Calculated properties

When Ba4PAt3 (Cmmm, orthorhombic) is calculated with r2SCAN+rVV10, the plasma frequency is 2.45 eV, the √⟨v_F²⟩ is 4.46 ×10⁵ m/s, the ρλ is 38.7 ×10⁻¹⁶ Ω m², the ħω_p,min is 2.36 eV, the ħω_p (max) is 2.51 eV and the ρλ product along the best axis is 35.3 ×10⁻¹⁶ Ω m².